{"formula": "Hf3NbC2N2", "sg": "R-3m", "xc": "r2SCAN meta-GGA", "energy above hull [meV/atom]": 14, "cohesive energy [eV/atom]": 7.71, "states at Fermi level [per eV per atom]": 0.28, "unenhanced Sommerfeld coefficient [mJ/(mol K²)]": 5.20, "density [g/cm³]": 12.02, "formation energy with spin-orbit coupling [eV/atom]": -1.411}
{"formula": "Pd12ZnSb3", "sg": "#123", "xc": "r2SCAN meta-GGA", "energy above hull [meV/atom]": 32, "cohesive energy [eV/atom]": 4.03, "states at Fermi level [per eV per atom]": 0.28, "unenhanced Sommerfeld coefficient [mJ/(mol K²)]": 10.6, "density [g/cm³]": 11.2, "formation energy with spin-orbit coupling [eV/atom]": -0.377}
{"formula": "La6YMg", "sg": "#123", "xc": "r2SCAN meta-GGA", "energy above hull [meV/atom]": 26, "cohesive energy [eV/atom]": 3.69, "states at Fermi level [per eV per atom]": 1.10, "unenhanced Sommerfeld coefficient [mJ/(mol K²)]": 20.80, "density [g/cm³]": 5.46}
{"formula": "ScZnIn2", "sg": "#40", "xc": "r2SCAN meta-GGA", "energy above hull [meV/atom]": 86, "cohesive energy [eV/atom]": 2.88, "states at Fermi level [per eV per atom]": 0.31, "unenhanced Sommerfeld coefficient [mJ/(mol K²)]": 2.96, "density [g/cm³]": 6.86}
{"formula": "Sr2FeGa3", "sg": "#194", "xc": "r2SCAN meta-GGA", "energy above hull [meV/atom]": 192, "cohesive energy [eV/atom]": 3.07, "states at Fermi level [per eV per atom]": 0.32, "unenhanced Sommerfeld coefficient [mJ/(mol K²)]": 4.50, "density [g/cm³]": 5.40}
{"formula": "CaRu2Zn2B", "sg": "#123", "xc": "r2SCAN meta-GGA", "energy above hull [meV/atom]": 26, "cohesive energy [eV/atom]": 4.24, "states at Fermi level [per eV per atom]": 0.63, "unenhanced Sommerfeld coefficient [mJ/(mol K²)]": 9.00, "density [g/cm³]": 6.73}
{"formula": "Pt3Ag2", "sg": "#164", "xc": "r2SCAN meta-GGA", "energy above hull [meV/atom]": 29, "cohesive energy [eV/atom]": 4.59, "states at Fermi level [per eV per atom]": 0.68, "unenhanced Sommerfeld coefficient [mJ/(mol K²)]": 8.00, "density [g/cm³]": 16.73, "formation energy with spin-orbit coupling [eV/atom]": -0.028}
{"formula": "Y3RuIn3Sn2", "sg": "P-62m", "xc": "r2SCAN meta-GGA", "energy above hull [meV/atom]": 0.0, "cohesive energy [eV/atom]": 4.26, "states at Fermi level [per eV per atom]": 0.24, "unenhanced Sommerfeld coefficient [mJ/(mol K²)]": 5.04, "density [g/cm³]": 7.22, "formation energy with spin-orbit coupling [eV/atom]": -0.671}
{"formula": "Sc2Fe5CoB2", "sg": "P4/mbm", "xc": "r2SCAN meta-GGA", "energy above hull [meV/atom]": 177, "cohesive energy [eV/atom]": 5.05, "states at Fermi level [per eV per atom]": 0.69, "unenhanced Sommerfeld coefficient [mJ/(mol K²)]": 16.3, "density [g/cm³]": 6.42}
{"formula": "TiCoCuIn", "sg": "#216", "xc": "r2SCAN meta-GGA", "energy above hull [meV/atom]": 62, "cohesive energy [eV/atom]": 4.10, "states at Fermi level [per eV per atom]": 0.44, "unenhanced Sommerfeld coefficient [mJ/(mol K²)]": 4.16, "density [g/cm³]": 8.11}
{"formula": "Pt6Bi2P", "sg": "#12", "xc": "r2SCAN meta-GGA", "energy above hull [meV/atom]": 110, "cohesive energy [eV/atom]": 4.86, "states at Fermi level [per eV per atom]": 0.68, "unenhanced Sommerfeld coefficient [mJ/(mol K²)]": 14.40, "density [g/cm³]": 16.61, "formation energy with spin-orbit coupling [eV/atom]": -0.086}
{"formula": "ScTi3Sn2C2", "sg": "#156", "xc": "r2SCAN meta-GGA", "energy above hull [meV/atom]": 52, "cohesive energy [eV/atom]": 5.77, "states at Fermi level [per eV per atom]": 0.38, "unenhanced Sommerfeld coefficient [mJ/(mol K²)]": 7.28, "density [g/cm³]": 5.98, "formation energy with spin-orbit coupling [eV/atom]": -0.791}
{"formula": "BaLaAg2", "sg": "#11", "xc": "r2SCAN meta-GGA", "energy above hull [meV/atom]": 48, "cohesive energy [eV/atom]": 3.15, "states at Fermi level [per eV per atom]": 0.92, "unenhanced Sommerfeld coefficient [mJ/(mol K²)]": 8.64, "density [g/cm³]": 6.44}
{"formula": "K2Pu3O6", "sg": "#12", "xc": "r2SCAN meta-GGA", "energy above hull [meV/atom]": 44, "cohesive energy [eV/atom]": 5.51, "states at Fermi level [per eV per atom]": 0.33, "unenhanced Sommerfeld coefficient [mJ/(mol K²)]": 8.6, "density [g/cm³]": 7.30, "formation energy with spin-orbit coupling [eV/atom]": -2.921}
{"formula": "Sc4MnRu5", "sg": "#123", "xc": "r2SCAN meta-GGA", "energy above hull [meV/atom]": 22, "cohesive energy [eV/atom]": 5.53, "states at Fermi level [per eV per atom]": 0.60, "unenhanced Sommerfeld coefficient [mJ/(mol K²)]": 14.1, "density [g/cm³]": 7.83}
{"formula": "ScMo6S8", "sg": "#148", "xc": "r2SCAN meta-GGA", "energy above hull [meV/atom]": 29, "cohesive energy [eV/atom]": 5.08, "states at Fermi level [per eV per atom]": 0.32, "unenhanced Sommerfeld coefficient [mJ/(mol K²)]": 11.4, "density [g/cm³]": 5.47}